Simulation summary

| Crystal | Space group | Case | Method | Result |
|---|---|---|---|---|
| stannite CuZn2InSe4 | - | tin substitutional on indium, growth conditions giving the lowest defect formation energy | r2SCAN with HSE06 band edges | E_form at the VBM (q = +1) -0.36 eV; E_form at the VBM (q = 0) 0.85 eV; E_form at the VBM (q = -1) 2.41 eV |
| ScIr4Ge2 | P42/mnm | - | DFT-r2SCAN | density of states at the Fermi level with spin-orbit coupling 0.46 per eV per atom |